1. Pb3BiO6 (R-3, #148): SevenNet-l3i5 (machine-learned potential) E_f -0.98 eV per atom
2. C28H24Cd2N6O12 (P-1, #2): r²SCAN+rVV10 mean Bader effective charge QB of N -0.59 e, mean Bader effective charge QB of H 0.18 e, mean Bader effective charge QB of Cd 1.39 e, mean Bader effective charge QB of C 0.27 e, mean Bader effective charge QB of O -0.92 e
3. Sc6Ni3Bi4 (P-4m2, #115): r²SCAN+rVV10 bulk modulus B0 88 GPa
4. ErCu4Ag (F-43m, #216): DFT (r2SCAN) 450 nm reflectance 54 %, 550 nm reflectance 63 %, 633 nm reflectance 57 %, 650 nm reflectance 55 %
5. Ca3AuN (Pm-3m), +2.4% uniaxial strain along [001], other dimensions held: DFT (r2SCAN) min. optical phonon freq. at Γ (imag. as negative) 62.98 cm⁻¹
6. GdPb3 (Pm-3m, #221): DFT (r2SCAN) 6p orbital population per Pb atom (occupied states) 2.4, mean energy of the filled lead 6p states measured from the Fermi level -2.71 eV
7. WMo3Te2Se6 (P3m1): HSE06 with spin–orbit coupling electrical conductivity per relaxation time σ/τ of the undoped material at 600 K 0.0033 ×10¹⁸ per Ω m s, electrical conductivity per relaxation time σ/τ of the undoped material at 900 K 0.075 ×10¹⁸ per Ω m s
8. Ca3FeCl8 (C222, #21): r²SCAN+U+rVV10 shifted to the HSE06 gap refractive index along the a axis at 589 nm 1.70, index of refraction along b at a wavelength of 589 nm 1.72, refractive index nc at 589 nm 1.72
9. ScAg7Zn5 (Imm2, #44): DFT (r2SCAN) mean atomic volume 16.5 Å3/atom
10. K2HAsO4·6H2O (Cc, #9): DFT (r2SCAN) static dielectric constant 5.2
11. ordered AgIn0.5Al0.5STe0.5Se0.5 (P1, #1): DFT (PBEsol) density 5.195 g/cm³, average nearest-neighbor distance 2.416 Å, lattice parameter a 5.937 Å, unit-cell edge length b 5.948 Å, cell length c 17.48 Å
12. monoclinic zirconium dioxide, nearest-neighbor Nb_Zr–Mg_Zr pair: hybrid DFT (HSE06) (remark: the host may rearrange around Mg_Zr–Nb_Zr(+1)) metastable charge-state transition level (+/0) referenced to the VBM 1.44 eV, metastable charge-state transition level (+/0) under the CBM 3.76 eV
13. GdNpO5 (C2/c, #15): r²SCAN shifted to the HSE06 gap photon energy hν at the 1 per micron onset of direct absorption 3.23 eV, calculated excess of the optical onset over the energy gap 0.23 eV, photon energy hν at the 10 per micron onset of direct absorption 3.96 eV, α_direct at λ = 589 nm 0.00 per μm, photovoltaic efficiency limit of a 0.5 μm film from direct optical transitions 2.7 %
14. zinc-blende ZnSe (F-43m, #216): hybrid DFT (HSE06) G (polycrystalline average) 29.4 GPa, isotropic modulus of elasticity E 76.0 GPa, Poisson coefficient ν in the isotropic approximation 0.295, elastic constant C11 86.5 GPa, elastic constant C12 49.6 GPa, elastic constant C13 49.6 GPa; vs experimental value: shear modulus 29.1 GPa, Young's modulus 68.9 GPa, Poisson's ratio 0.28 (sphalerite, CVD material), C11 87.2 GPa (zinc blende), C12 52.4 GPa (zinc blende)
15. HfSnO3 (Amm2): r²SCAN+rVV10 mean atomic volume 14.1 Å3/atom
16. Mn12Fe17 (I-43m, #217): DFT (r2SCAN) stiffness matrix element C11 238 GPa, stiffness matrix element C12 53.3 GPa, stiffness matrix element C44 46.9 GPa